lanthanum gold oxide (LaAuO2) [R-3m, #166] | DFT (PBEsol) | lowest optical phonon at the zone centre (negative if imaginary) 82.83 cm⁻¹ | mean electronic relative permittivity 5.239 | long-wavelength refractive index (mean over directions) 2.289 | birefringence (extraordinary less ordinary index) -0.032
Fr2SbF8 [C2/m, #12] | r2SCAN shifted to the HSE06 gap | onset of direct absorption at 1 per μm 4.27 eV | theoretical onset above band gap 0.05 eV | direct absorption at 589 nm 0.00 per μm | efficiency of an ideal solar cell 0.5 μm thick by direct absorption 0.0 %
potassium cerium beryllium hydride (KCeBe2H8) [R-3m, #166] | r2SCAN meta-GGA | field gradient Vzz (K) 0.005 ×10²¹ V/m² | field gradient's asymmetry (K) 0.10 | quadrupole coupling size (K) 0.0079 MHz | highest NQR line (K) 0.004 MHz | field gradient Vzz (Be) 0.39 ×10²¹ V/m² | field gradient's asymmetry (Be) 0.00
Y3CuGeSe7 [P6_3, #173] | HSE06 hybrid DFT | theoretical band gap 2.06 eV
intermetallic HfTaMnFe [F-43m, #216] | r2SCAN meta-GGA | states at the Fermi level per eV per atom of its element (Hf 5d) 0.14 | states at the Fermi level per eV per atom of its element (Ta 5d) 0.13 | states at the Fermi level per eV per atom of its element (Mn 3d) 0.21 | states at the Fermi level per eV per atom of its element (Fe 3d) 0.14
TiFeCo2 [P4/mmm] | r2SCAN meta-GGA | states at the Fermi level 0.58 per eV per atom
chalcopyrite CdSiSb2, point defect Si_i | r2SCAN+rVV10 with HSE06 band edges | transition level above valence band (+2/0) 0.22 eV | transition level below conduction band (+2/0) 0.72 eV | transition level above valence band (0/-1) 0.74 eV | transition level below conduction band (0/-1) 0.20 eV | transition level above valence band (-1/-2) 0.74 eV | transition level below conduction band (-1/-2) 0.19 eV
amorphous La62Hf38 oxynitride with 35% N | r2SCAN+rVV10 (remark: a learned potential made the glass; this method failed its lab check; its conductivities tend to be low) | Allen-Feldman thermal conductivity (600 K) 0.792 W/(m K)
Sr2YGaTe5 [Cmc21], (100) surface, ending in Sr2YGaTe5 over Sr2YGaTe5, from the bulk band edges | r2SCAN+rVV10 | surface ionization energy 4.92 eV
Bi2ZnMnO6 [P4mm] | r2SCAN + spin-orbit coupling | orbital moments (spins along c, Mn) -0.022 μB
sodium thallium technetium chloride (NaTlTcCl6) [P-31c, #163] | r2SCAN+rVV10 | sizes of spin moments (with spin-orbit coupling, Tc) 2.05 μB
SiBi4Te7 [P-3m1, #164], +1.5% biaxial strain in the (0001) plane, other dimensions held | HSE06 hybrid DFT | theoretical band gap 0.92 eV
cesium copper mercury selenide (CsCuHgSe2) [Cmme, #67] | r2SCAN + spin-orbit coupling | valence spin splitting 0.00 meV | valence spin splitting coefficient α 0.00 eV Å | conduction spin splitting 0.00 meV | conduction spin splitting coefficient α 0.00 eV Å
strontium copper gallium silicide (SrCu2GaSi) [Imm2, #44] | r2SCAN meta-GGA (remark: metallic, and in good metals electrons carry most of the heat) | bulk over shear modulus 1.85 | longitudinal sound speed 4.86 km/s | transverse sound speed 2.72 km/s | mean sound speed 3.03 km/s | Debye temperature 344 K | minimum lattice thermal conductivity 0.83 W/(m K)
intermetallic RuRh [P-3m1, #164] | r2SCAN meta-GGA | interband ε2 (3 eV) 27 | interband ε2 (5 eV) 6.5
intermetallic Ag3Al5 [P2/m, #10] | SCAN+rVV10 | density of states within about 0.4 eV of the Fermi level 0.296 states/eV per atom
cadmium arsenide (CdAs2) [Pna2_1, #33] | PET-OMAD-S (machine-learned potential) | volume 27.1 Å³/atom
In8N3As4Bi [P3m1, #156] | PET-OMAD-S (machine-learned potential) (remark: without LO-TO splitting) | highest zone-center phonon 503 cm-1
PbCuTe2O7 [Pbcm, #57] | r2SCAN meta-GGA (remark: has imaginary modes) | most imaginary phonon frequency -52 cm-1 | highest phonon frequency 797 cm-1 | highest longitudinal phonon frequency at gamma 797 cm-1
Rb2Fe2US4 [C2/m] | r2SCAN meta-GGA | magnetisation 0.22 T | spin polarisation at Fermi level -100 %
La3GdHf4O14 [R-3m] | r2SCAN meta-GGA | energy above hull 1 meV/atom | cohesive energy 7.52 eV/atom | density 8.16 g/cm³ | formation energy with spin-orbit coupling -3.832 eV/atom
LiCuSc2S4 [I-42m] | DFT-LDA | lowest optical phonon at the zone centre (negative if imaginary) 74.06 cm⁻¹ | mean electronic relative permittivity 6.758 | long-wavelength refractive index (mean over directions) 2.600
HgVBr2 [P2/c] | r2SCAN+U+rVV10 | hole mass (along b) 0.58 m_e | hole mass (along c) 0.65 m_e | hole mass (along a) 5.2 m_e
intermetallic Mg3Ru2 [P4_132, #213] | r2SCAN meta-GGA | electron phonon coupling lambda 0.26 | three lowest branches share of lambda 5 % | superconducting temperature 0.00 K | superconducting temperature anisotropic 0.00 K | Sommerfeld coefficient with phonon enhancement 5.8 mJ/(K² mol of formula units) | states of both spins at Fermi level 0.39 per eV per atom
Ni3MoO4(TeO3)2 [P2_12_12_1, #19] | r2SCAN+U | hole mass (along a) 16 m_e | hole mass (along b) 38 m_e
calcium iridium germanide (CaIr2Ge2) [I4/mmm, #139] | r2SCAN meta-GGA | highest phonon energy 38 meV
CoPd6Zn [P4/mmm] | HSE06 hybrid DFT | largest spin moment on one atom 2.571 μB
AgHg2BS4 [Pmn21] | r2SCAN meta-GGA | formation energy -0.28 eV/atom
Y2Si2O7 [P2_1/m, #11] | HSE06 hybrid DFT | theoretical band gap 7.07 eV
distorted perovskite CaHfS3 | HSE06 hybrid DFT | theoretical least direct gap 2.32 eV | theoretical band gap with spin-orbit coupling 2.27 eV
intermetallic NbCo2Ni [P4/mmm, #123] | r2SCAN-L | formation energy -0.18 eV/atom
a-Si0.79Sc0.21O1.4N0.33 | HSE06 hybrid DFT (remark: a learned potential made the glass) | theoretical gap with tail states 4.680 eV